Computed values

AuSbO3 (C2/m) by DFT (r2SCAN) -> DOS at the Fermi level (SOC included) 0.04 per eV per atom
Ir6Ta7B8 (P6/m) by DFT (r2SCAN) -> DOS at the Fermi level (SOC included) 0.34 per eV per atom, cohesive energy including spin-orbit coupling 7.39 eV per atom